DFT results

When Li3Ga2 in R-3m is calculated with r2SCAN+rVV10, the density is 3.61 g/cm³, the energy above competing phases is -5 meV/atom, the cohesive energy is 2.53 eV/atom and the states at Fermi level is 0.18 per eV per atom. When CaYCuO3 in P21/m is calculated with DFT-r2SCAN, the density is 4.65 g/cm³ and the cohesive energy is 5.84 eV/atom. When TaVSi4 in P4/mmm (1 + 1 superlattice) is calculated with DFT-r2SCAN, the density is 7.022 g/cm³, the mean distance to the nearest neighbour is 2.555 Å, the lattice constant a is 3.196 Å, the lattice constant c is 7.968 Å, the mean distance from V to its 10 nearest neighbours is 2.576 Å and the mean distance from Ta to its 10 nearest neighbours is 2.687 Å. When NbCr2C2 in Cmcm is calculated with DFT-r2SCAN, the density is 6.69 g/cm³, the energy above competing phases is 189 meV/atom, the cohesive energy is 5.80 eV/atom and the states at Fermi level is 0.43 per eV per atom.